DFT results

1. tetragonal Cs2S2 (dicesium disulfide) in P41212: r2SCAN+rVV10 m_e* 2.20 m₀
2. CuIrS2 in R-3m: DFT-HSE06 theoretical minimum direct energy gap 2.396 eV
3. tetragonal NaMg4PAs2 in P4/mmm: DFT-PBEsol m_e* 0.38 m₀
4. ZnNbPt2 in P4/mmm, on the lattice of MgNbPt2: DFT-HSE06 wavenumber of the lowest-lying optical phonon at the Brillouin zone centre (negative if imaginary) 82.14 cm⁻¹